formula	space group	case	functional	remark	result
PbMnF6	R-3	on the lattice of PbReF6	r²SCAN	doubtful: it relaxed to a cell whose proportions differ from the given one's by over 8%	lowest Γ-point phonon frequency excluding acoustic modes (imaginary reported as negative) 78.68 cm⁻¹
InZn$_3$Zr$_5$	P6$_3$/mcm	-	r²SCAN	-	product of resistivity and electron mean free path along the least favourable axis 51.0 ×10⁻¹⁶ Ω m²
Ga2B3P5	Imm2	neutral P vacancy (next to 3 B), 30-atom cell, from the pure elements	HSE	doubtful: it includes the strain energy of another functional's geometry	defect formation enthalpy ΔH$_f$ 3.63 eV
MgZn2Te3	Imm2	-	optB88-vdW	-	V/N 30.8 Å3/atom